{"compound": "Ga₂Al₃B₃N₈", "space_group": "P-6m2", "method": "v2-sregTM", "directional harmonic mean hole mass ⟨1/m_h*⟩⁻¹ [m0]": 0.535, "median optical transition energy [eV]": 6.677}
{"compound": "C3A", "space_group": "I4/mmm", "method": "r2SCAN+rVV10", "shear modulus G [GPa]": 81, "modulus of elasticity in tension [GPa]": 207, "lab value": "Ca3Al2O6 (Pa-3): Young's modulus 145 GPa"}
{"compound": "ScAsS", "space_group": "Pnma", "method": "r2SCAN meta-GGA", "calculated density [g/cm^3]": 4.26, "decomposition energy (negative if stable) [meV per atom]": 111, "cohesive energy [eV atom⁻¹]": 4.75}
{"compound": "Ca₄PdZn", "space_group": "P4/mmm", "method": "r2SCAN meta-GGA", "spectral width of the hyperbolic regime [eV]": 0.00, "interband ε_2 averaged over 800–2500 nm": 29}
{"compound": "strontium hafnium sulfide", "space_group": "Pmc2₁", "method": "r2SCAN + SOC", "r2SCAN+SOC band gap [eV]": 1.12}
{"compound": "HfSn₃S₆Se₂", "space_group": "P3m1", "system": "-3% biaxial strain in the (10-10) plane", "method": "r2SCAN+D3(BJ)", "E(ε) − E(0) [meV per atom]": 13.04, "average in-plane stress (tensile positive) [GPa]": -3.067}
{"compound": "Cu₂ZnSnSeS₃", "space_group": "P1", "system": "sulfur antisite on the selenium site, in the growth that favours it most", "method": "r2SCAN with HSE06 band edges", "formation energy for E_F in the middle of the band gap [eV]": -0.03}
{"compound": "HgC₂N₂S₂", "space_group": "P-1", "system": "on the lattice of MnC2N2S2", "method": "rVV10", "average nearest-neighbor distance ⟨d_NN⟩ [Å]": 1.455, "mean distance d_avg of the 2 nearest atoms from the Hg site [Å]": 2.213}